{"compound": "ordered Mg₅N₂Se₀.₅S₁.₅", "space_group": "P1, triclinic", "method": "r2SCAN", "conduction-band effective mass [m_0]": 0.25}